Calculated properties

| Formula | Symmetry | Functional | Remark | Pugh ratio (K/G) | Longitudinal sound velocity v$_{L}$ [km/s] | Transverse sound velocity [km/s] | v$_{m}$ [km/s] | T$_{D}$ [K] | κ$_{L}$,min [W m-1 K-1] |
|---|---|---|---|---|---|---|---|---|---|
| AgCu$_{2}$SbS$_{4}$ | I$\bar{4}$2m, no. 121 | DFT-r2SCAN | - | 3.17 | 4.51 | 2.13 | 2.39 | 259 | 0.64 |
| BaAgAuSe2 | Cmme | r2SCAN+rVV10 | - | 3.19 | 3.12 | 1.47 | 1.65 | 168 | 0.39 |
| Nb$_{2}$V$_{3}$Ir intermetallic | P6$_{3}$/mmc, no. 194 | DFT-r2SCAN | metallic, and in good metals electrons carry most of the heat | 2.49 | 6.03 | 3.09 | 3.46 | 415 | 1.1 |
| Zr2Te | C2/m | r2SCAN+rVV10 | metallic, and in good metals electrons carry most of the heat | 1.86 | 4.30 | 2.41 | 2.68 | 274 | 0.60 |
| NiGa2Al6 | P-62m | DFT-r2SCAN | metallic, and in good metals electrons carry most of the heat | 1.49 | 6.30 | 3.75 | 4.15 | 492 | 1.2 |
| FeB (iron boride) | Cmcm, no. 63 | DFT-r2SCAN | metallic, and in good metals electrons carry most of the heat | 1.43 | 8.49 | 5.11 | 5.65 | 839 | 2.6 |
| O3-KCrO$_{2}$ | - | r2SCAN+U | - | 1.59 | 7.47 | 4.37 | 4.84 | 629 | 1.7 |
| Rb$_{2}$PtTe$_{2}$ (rubidium platinum telluride) | Immm, no. 71 | r2SCAN+rVV10 | - | 2.65 | 2.61 | 1.31 | 1.47 | 135 | 0.28 |
| Ti4V(PO4)6 | R-3 | r2SCAN+U | - | 1.91 | 8.09 | 4.49 | 5.00 | 640 | 1.8 |
| AgScV2O7 | C2 | DFT-r2SCAN | - | 2.73 | 5.92 | 2.94 | 3.30 | 410 | 1.1 |
| Li2CaTa2O7 | I4/mmm | DFT-r2SCAN | - | 1.42 | 6.15 | 3.70 | 4.09 | 537 | 1.5 |
| Pt$_{5}$Au$_{3}$ intermetallic | Cmmm, no. 65 | DFT-r2SCAN | metallic, and in good metals electrons carry most of the heat | 5.25 | 3.70 | 1.44 | 1.63 | 193 | 0.58 |